Simulation summary

We ran r2SCAN with spin–orbit coupling on CB electrons in monoclinic BaAg$_{2}$GeSeS$_{3}$ in No. 8 (remark: The undoped crystal's own electrons and holes change the coefficient by 10 μV/K or more up to 10¹⁸ per cm³ at 900 K, and the second set's often at heavier doping and lower temperature too. Those values hang on the gap, and on giving electrons and holes the same relaxation time. r2SCAN usually makes a gap too narrow. HSE06 gives these bands a gap of 1.44 eV) and found that its (S²σ/τ)_max at T = 300 K subject to abs(S) ≥ 100 μV/K is 2.0 ×10¹⁰ W/(m K² s), its (S²σ/τ)_max at T = 600 K subject to abs(S) ≥ 100 μV/K is 5.5 ×10¹⁰ W/(m K² s) and its (S²σ/τ)_max at T = 900 K subject to abs(S) ≥ 100 μV/K is 12 ×10¹⁰ W/(m K² s).
We ran HSE06 with spin–orbit coupling on holes in MgMoN2 in P63/mmc and found that its maximum power factor divided by relaxation time at 300 K is 3.2 ×10¹⁰ W/(m K² s), its maximum power factor divided by relaxation time at 600 K is 9.2 ×10¹⁰ W/(m K² s) and its maximum power factor divided by relaxation time at 900 K is 16 ×10¹⁰ W/(m K² s).
When hole-type charge carriers in monoclinic Cd$_{4}$SiS$_{6}$ in No. 9 is calculated with HSE06 with spin–orbit coupling, the (S²σ/τ)_max at T = 300 K subject to abs(S) ≥ 100 μV/K is 11 ×10¹⁰ W/(m K² s).
We ran r2SCAN with spin–orbit coupling on CB electrons in tetragonal SrCu$_{2}$F$_{8}$ in No. 97 (remark: The electrons are so heavy that they may hop rather than move in bands, which the calculation assumes) and found that its maximum power factor divided by relaxation time at 300 K is 8.8 ×10¹⁰ W/(m K² s), its maximum power factor divided by relaxation time at 600 K is 8.0 ×10¹⁰ W/(m K² s) and its maximum power factor divided by relaxation time at 900 K is 6.3 ×10¹⁰ W/(m K² s).
When hole-type charge carriers in rhombohedral SrIn$_{2}$P$_{2}$ in No. 166 is calculated with HSE06 with spin–orbit coupling, the maximum power factor divided by relaxation time at 300 K is 3.2 ×10¹⁰ W/(m K² s), the maximum power factor divided by relaxation time at 600 K is 8.3 ×10¹⁰ W/(m K² s) and the maximum power factor divided by relaxation time at 900 K is 15 ×10¹⁰ W/(m K² s).
When electrons in tetragonal YOF in P4/nmm is calculated with r2SCAN with spin–orbit coupling, the maximum power factor divided by relaxation time at 300 K is 18 ×10¹⁰ W/(m K² s), the maximum power factor divided by relaxation time at 600 K is 51 ×10¹⁰ W/(m K² s) and the maximum power factor divided by relaxation time at 900 K is 74 ×10¹⁰ W/(m K² s).
We ran r2SCAN with spin–orbit coupling on CB electrons in orthorhombic Ga$_{2}$SnSe$_{4}$ in No. 66 and found that its maximum power factor divided by relaxation time at 300 K is 15 ×10¹⁰ W/(m K² s), its maximum power factor divided by relaxation time at 600 K is 33 ×10¹⁰ W/(m K² s) and its maximum power factor divided by relaxation time at 900 K is 46 ×10¹⁰ W/(m K² s).
When holes in CaPdTeO6 in P-31c is calculated with HSE06 with spin–orbit coupling (remark: The holes are so heavy that they may hop rather than move in bands, which the calculation assumes), the maximum power factor divided by relaxation time at 300 K is 13 ×10¹⁰ W/(m K² s), the maximum power factor divided by relaxation time at 600 K is 19 ×10¹⁰ W/(m K² s) and the maximum power factor divided by relaxation time at 900 K is 20 ×10¹⁰ W/(m K² s).
When hole-type charge carriers in 4H-AlN is calculated with r2SCAN with spin–orbit coupling, the maximum power factor divided by relaxation time at 300 K is 15 ×10¹⁰ W/(m K² s), the maximum power factor divided by relaxation time at 600 K is 38 ×10¹⁰ W/(m K² s) and the maximum power factor divided by relaxation time at 900 K is 60 ×10¹⁰ W/(m K² s).
We ran r2SCAN with spin–orbit coupling on hole-type charge carriers in monoclinic Ta$_{2}$PdSe$_{2}$S$_{4}$ in No. 12 (remark: The undoped crystal's own electrons and holes change the coefficient by 10 μV/K or more up to 10²⁰ per cm³ at 300 K, up to 10²⁰ at 600 K and up to 10²¹ at 900 K, and the second set's often at heavier doping and lower temperature too. Those values, of which some even have their sign reversed, hang on the overlap, and on giving electrons and holes the same relaxation time. r2SCAN can close a real gap. HSE06 gives these bands no gap) and found that its maximum power factor divided by relaxation time at 300 K is 0.27 ×10¹⁰ W/(m K² s).
We ran HSE06 with spin–orbit coupling on electrons in InGaS2 in I4/mcm and found that its maximum power factor divided by relaxation time at 300 K is 2.5 ×10¹⁰ W/(m K² s), its maximum power factor divided by relaxation time at 600 K is 7.0 ×10¹⁰ W/(m K² s) and its maximum power factor divided by relaxation time at 900 K is 14 ×10¹⁰ W/(m K² s).
When electrons in Cu2ZnSnTe2Se2 in Fmm2 is calculated with r2SCAN with spin–orbit coupling (remark: The undoped crystal's own electrons and holes change the coefficient by 10 μV/K or more up to 10²⁰ per cm³ at 300 K, up to 10²⁰ at 600 K and up to 10²⁰ at 900 K, and the second set's often at heavier doping and lower temperature too. Those values, of which some even have their sign reversed, hang on the overlap, and on giving electrons and holes the same relaxation time. r2SCAN can close a real gap. HSE06 gives these bands a gap of 0.19 eV), the maximum power factor divided by relaxation time at 300 K is 2.4 ×10¹⁰ W/(m K² s), the maximum power factor divided by relaxation time at 600 K is 8.9 ×10¹⁰ W/(m K² s) and the maximum power factor divided by relaxation time at 900 K is 18 ×10¹⁰ W/(m K² s).